First-principles data

We ran r2SCAN meta-GGA on IrLiFr3O4 (C2/c) and found that its main component V_zz of the EFG tensor at Li is -0.179 ×10²¹ V/m², its Li-site field-gradient asymmetry parameter is 0.05, its abs(C_Q) for Li is 0.173 MHz and its highest nuclear quadrupole resonance frequency of lithium is 0.087 MHz. When Zn2RbAsH2 (Cmcm) is calculated with r2SCAN meta-GGA, the main component V_zz of the EFG tensor at H is -0.49 ×10²¹ V/m², the H-site field-gradient asymmetry parameter is 0.32, the abs(C_Q) for H is 0.034 MHz and the highest nuclear quadrupole resonance frequency of hydrogen is 0.028 MHz. We ran r2SCAN meta-GGA on LaCuZnGe2 (I-4m2) and found that its main component V_zz of the EFG tensor at La is 3.92 ×10²¹ V/m², its La-site field-gradient asymmetry parameter is 0.00, its abs(C_Q) for La is 19.5 MHz, its highest nuclear quadrupole resonance frequency of lanthanum is 4.19 MHz, its main component V_zz of the EFG tensor at Cu is -1.66 ×10²¹ V/m² and its Cu-site field-gradient asymmetry parameter is 0.00. We ran r2SCAN meta-GGA on ordered Zr0.5Ti0.5NiCuAl (P-4m2) and found that its main component V_zz of the EFG tensor at Cu is 0.69 ×10²¹ V/m², its Cu-site field-gradient asymmetry parameter is 0.67, its abs(C_Q) for Cu is 3.69 MHz and its highest nuclear quadrupole resonance frequency of copper is 1.98 MHz. When Zn2CuPt (P4/mmm) is calculated with r2SCAN meta-GGA, the main component V_zz of the EFG tensor at Cu is 4.28 ×10²¹ V/m², the Cu-site field-gradient asymmetry parameter is 0.00, the abs(C_Q) for Cu is 22.8 MHz, the highest nuclear quadrupole resonance frequency of copper is 11.4 MHz, the main component V_zz of the EFG tensor at Zn is 4.04 ×10²¹ V/m² and the Zn-site field-gradient asymmetry parameter is 0.30. We ran r2SCAN meta-GGA on SrAmO4 (Pbcm) and found that its main component V_zz of the EFG tensor at Sr is 2.39 ×10²¹ V/m², its Sr-site field-gradient asymmetry parameter is 0.78, its abs(C_Q) for Sr is 17.6 MHz and its highest nuclear quadrupole resonance frequency of strontium is 2.78 MHz. We ran r2SCAN meta-GGA on Ni4MgPr (F-43m) and found that its main component V_zz of the EFG tensor at Pr is 0.00 ×10²¹ V/m², its main component V_zz of the EFG tensor at Mg is 0.00 ×10²¹ V/m², its main component V_zz of the EFG tensor at Ni is -1.57 ×10²¹ V/m², its Ni-site field-gradient asymmetry parameter is 0.00, its abs(C_Q) for Ni is 6.14 MHz and its highest nuclear quadrupole resonance frequency of nickel is 3.07 MHz. We ran r2SCAN+U on MnHgNa2Cl6 (P2_1/c) and found that its main component V_zz of the EFG tensor at Na is 0.50 ×10²¹ V/m², its Na-site field-gradient asymmetry parameter is 0.99, its abs(C_Q) for Na is 1.25 MHz, its highest nuclear quadrupole resonance frequency of sodium is 0.718 MHz, its main component V_zz of the EFG tensor at Mn is 1.22 ×10²¹ V/m² and its Mn-site field-gradient asymmetry parameter is 0.85. We ran r2SCAN meta-GGA on ReCaBa2O6 (P-1) and found that its main component V_zz of the EFG tensor at Ba is -1.33 ×10²¹ V/m², its Ba-site field-gradient asymmetry parameter is 0.29, its abs(C_Q) for Ba is 7.59 MHz, its highest nuclear quadrupole resonance frequency of barium is 3.85 MHz, its main component V_zz of the EFG tensor at Ca is -0.059 ×10²¹ V/m² and its Ca-site field-gradient asymmetry parameter is 0.72. We ran r2SCAN meta-GGA on Al6Ga2Ag (C2/c) and found that its main component V_zz of the EFG tensor at Ag is -3.49 ×10²¹ V/m², its Ag-site field-gradient asymmetry parameter is 0.89, its main component V_zz of the EFG tensor at Ga is 3.11 ×10²¹ V/m², its Ga-site field-gradient asymmetry parameter is 0.43, its abs(C_Q) for Ga is 12.9 MHz and its highest nuclear quadrupole resonance frequency of gallium is 6.63 MHz. We ran r2SCAN+rVV10 on SnPaRb2Se4 (P2/m) and found that its main component V_zz of the EFG tensor at Sn is 2.11 ×10²¹ V/m² and its Sn-site field-gradient asymmetry parameter is 0.06. When CuInTe2 (R3m) is calculated with r2SCAN+rVV10, the main component V_zz of the EFG tensor at Cu is 6.01 ×10²¹ V/m², the Cu-site field-gradient asymmetry parameter is 0.00, the abs(C_Q) for Cu is 32.0 MHz, the highest nuclear quadrupole resonance frequency of copper is 16.0 MHz, the main component V_zz of the EFG tensor at In is -10.0 ×10²¹ V/m² and the In-site field-gradient asymmetry parameter is 0.00. We ran r2SCAN+U on Ruddlesden-Popper Ni2K3F7 and found that its main component V_zz of the EFG tensor at Ni is -1.20 ×10²¹ V/m², its Ni-site field-gradient asymmetry parameter is 0.00, its abs(C_Q) for Ni is 4.71 MHz and its highest nuclear quadrupole resonance frequency of nickel is 2.36 MHz. We ran r2SCAN+rVV10 on PbK6I8 (Fm-3m) and found that its main component V_zz of the EFG tensor at K is 0.37 ×10²¹ V/m², its K-site field-gradient asymmetry parameter is 0.57, its abs(C_Q) for K is 0.547 MHz, its highest nuclear quadrupole resonance frequency of potassium is 0.288 MHz and its main component V_zz of the EFG tensor at Pb is 0.00 ×10²¹ V/m². We ran r2SCAN+U on UCaTlCl6 (P-31c) and found that its main component V_zz of the EFG tensor at Cl is -3.47 ×10²¹ V/m², its Cl-site field-gradient asymmetry parameter is 0.31, its abs(C_Q) for Cl is 6.85 MHz and its highest nuclear quadrupole resonance frequency of chlorine is 3.48 MHz. When Bi3SnLa8Te4 (R-3m) is calculated with r2SCAN+rVV10, the main component V_zz of the EFG tensor at Sn is 1.50 ×10²¹ V/m², the Sn-site field-gradient asymmetry parameter is 0.00, the main component V_zz of the EFG tensor at Bi is 4.36 ×10²¹ V/m², the Bi-site field-gradient asymmetry parameter is 0.52, the abs(C_Q) for Bi is 44.5 MHz and the highest nuclear quadrupole resonance frequency of bismuth is 7.24 MHz.